compound	symmetry	theory	remark	result
YRhAuAg	Pmmm	HSE	-	volume of the unit cell (4 atoms) 72.60 Å³; volume per atom 18.15 Å³
Cu2InGaTe2Se2	Fmm2	SevenNet-l3i5 (machine-learned potential)	-	volume of the unit cell 852.5 Å³; number of formula units Z 4
K₂NaP	P6₃/mmc, hexagonal	r2SCAN+rVV10	-	volume of the unit cell (8 atoms) 237.0 Å³; volume per atom 29.62 Å³
Sr6Al7O16	I-43d	r²SCAN	-	volume of the unit cell 1884 Å³; number of formula units Z 4
galenobismutite (PbBi₂S₄)	-	BEEF-vdW	it relaxed far from the starting structure	volume of the unit cell 765.2 Å³; number of formula units Z 4; volume per atom 27.33 Å³
KNbO2(OH)2	Ama2	r²SCAN	-	volume of the unit cell 350.4 Å³; number of formula units Z 4; volume per atom 10.95 Å³
diindium monoxide	I4₁/acd, tetragonal	r²SCAN	-	volume of the unit cell 550.8 Å³; number of atoms in the cell 24
WS₂O	P6/mmm, hexagonal	r²SCAN	-	volume of the unit cell (Z = 3) 272.2 Å³
NaAuF4	I4/mcm	GGA-PBEsol	-	volume of the unit cell (Z = 4) 330.9 Å³
half-Heusler yttrium palladium bismuthide	F-43m, cubic	r²SCAN	-	volume of the unit cell 299.0 Å³; number of atoms in the cell 12
Sc₂HfGa	P4/mmm, tetragonal	SevenNet-l3i5 (machine-learned potential)	-	volume of the unit cell (Z = 1) 86.38 Å³
ScHfRh2	Fm-3m	r²SCAN	-	volume of the unit cell 270.4 Å³; number of atoms in the cell 16
TiMoN	Pmn2₁, orthorhombic	BEEF-vdW	-	volume of the unit cell (6 atoms) 73.13 Å³
Mo3Rh	Pm-3n	GGA-PBEsol	-	volume of the unit cell (Z = 2) 119.6 Å³
Li₂GaBS₄	Pc, monoclinic	HSE	-	volume of the unit cell 279.2 Å³; number of formula units Z 2
Ag₂CdSiSeS₃	Pmn2₁, orthorhombic	r²SCAN	-	volume of the unit cell (16 atoms) 367.4 Å³
CoNi₂Si₆	P-3m1, trigonal	r²SCAN	-	volume of the unit cell (9 atoms) 114.3 Å³
LaFe₂Ir₂As₁₂	C2/m, monoclinic	PET-OMat-S (machine-learned potential)	-	volume of the unit cell (Z = 2) 615.9 Å³
LiTlMnF₆	P312, trigonal	r2SCAN+U	-	volume of the unit cell (Z = 1) 113.9 Å³; volume per atom 12.66 Å³
Sr₅Mg₂₄Ge₁₈	Cmmm, orthorhombic	DFT-LDA	-	volume of the unit cell (Z = 2) 2063 Å³
β-cadmium diphosphide	-	B3LYP	-	volume of the unit cell (Z = 8) 588.7 Å³
Sr₂PdCu	R3m, rhombohedral	HSE12	-	volume of the unit cell (hexagonal axes, 12 atoms) 396.1 Å³; volume per atom 33.01 Å³
zinc silicon nitride	Ima2, orthorhombic	DFT-LDA	-	volume of the unit cell (Z = 4) 185.7 Å³; volume per atom 11.61 Å³
BaPt4B	P6/mmm	r²SCAN	-	volume of the unit cell 208.4 Å³; number of formula units Z 2
Mg₃Rh₂Sb₄	P3m1, trigonal	r2SCAN+rVV10	-	volume of the unit cell 1577 Å³; number of formula units Z 8
WMoN₂	P-6m2, hexagonal	r²SCAN	-	volume of the unit cell 40.62 Å³; number of formula units Z 1
BaCaLi₂P₂	P-3m1, trigonal	HISS	-	volume of the unit cell 131.4 Å³; number of formula units Z 1
Y₄Zn₃In	R-3m, rhombohedral	r²SCAN	-	volume of the unit cell (hexagonal axes, Z = 3) 568.6 Å³
half-Heusler lithium zinc arsenide	F-43m, cubic	PET-OMat-S (machine-learned potential)	-	volume of the unit cell 212.1 Å³; number of atoms in the cell 12
CaZn₂Sb₂	P-3m1, trigonal	GGA-PBE	-	volume of the unit cell 132.0 Å³; number of atoms in the cell 5; volume per atom 26.40 Å³
Sr₃PdAl₃Ge₂	P-62m, hexagonal	MACE-MPA-0 (machine-learned potential)	-	volume of the unit cell 212.8 Å³; number of formula units Z 1
FrLiMgTeSe	C222₁, orthorhombic	PET-MAD-S 1.6+D3(BJ) (machine-learned potential)	-	volume of the unit cell 625.7 Å³; number of atoms in the cell 20